Simulation summary

1. TiSCl [Pmmn, #59]: r²SCAN+D4 C*_ab 10, L* value 50, a* (CIE 1976 L*a*b*) -7, b* -7, plasma energy (minimum over polarisation directions) 0.20 eV, principal plasma energy ratio ħω_p,mid/ħω_p,max 0.36
2. Sc4P3Bi [Pm-3m], on the lattice of Y4P3Bi: r²SCAN K_0 40 GPa
3. Ta4CoSi [P4/mcc]: r²SCAN Ta 5d projected DOS at the Fermi level (states/eV per Ta atom) 0.79, Co 3d projected DOS at the Fermi level (states/eV per Co atom) 0.55, Si 3p projected DOS at the Fermi level (states/eV per Si atom) 0.067
4. Ta3V7Si6 [P-62m]: r²SCAN Bader volume averaged over Ta sites 15.7 Å³, Bader volume averaged over V sites 10.6 Å³, Bader volume averaged over Si sites 16.9 Å³
5. half-Heusler CoHfSb: rVV10 elastic stiffness constant C33 260 GPa, elastic stiffness constant C44 69.9 GPa, elastic stiffness constant C66 69.9 GPa
6. FeUH6 [C2/m, #12]: r²SCAN shifted to the HSE06 gap calculated optical absorption onset relative to E_g 0.08 eV, energy at which direct absorption first reaches 10 per micrometre 2.99 eV, direct contribution to the absorption coefficient at 589 nm 0.00 per μm, ideal solar cell efficiency for a 0.5 μm thick absorber with direct absorption only 12.8 %
7. AuRh2La2Si3 [Amm2, #38]: r²SCAN CIELAB lightness L* 72, colour parameter a* 1, CIELAB b* 2, chroma (C*_ab) 2
8. AlBN2 [Pmc2_1, #26], +1% biaxial strain in the (001) plane, other dimensions held: HSE06+BSE refractive index at 589 nm including excitonic effects 2.258
9. MnK2Cl4F2 [C2/m, #12]: r²SCAN+U Mn quadrupolar coupling magnitude 38.2 MHz, highest-frequency Mn NQR line 11.5 MHz, electric field gradient V_zz at Cl 18.5 ×10²¹ V/m², EFG asymmetry parameter η at the Cl site 0.03, Cl quadrupolar coupling magnitude 36.5 MHz, highest-frequency Cl NQR line 18.3 MHz
10. Mn3Si2Se6 [P-31c, #163]: r²SCAN T_CW -265 K
11. Ga2Ce [P6/mmm, #191]: r²SCAN crystal density 6.83 g/cm³, energy relative to the most stable decomposition products 11 meV per atom, E_coh 3.94 eV per atom
12. Pt6Rh2V [C2/m, #12]: r²SCAN elastic stiffness constant C11 383 GPa, elastic stiffness constant C12 209 GPa, elastic stiffness constant C13 165 GPa, elastic stiffness constant C22 359 GPa, elastic stiffness constant C23 204 GPa, elastic stiffness constant C33 380 GPa